Computed values

Task: estimate the r²SCAN+U, with Eu²⁺ and U = 5 eV result for Eu2(CN2)F2 in P-3m1.
Answer: position of the lowest empty 4f level by r2SCAN+U 12.4 eV and position of the highest filled 4f level by r2SCAN+U 1.7 eV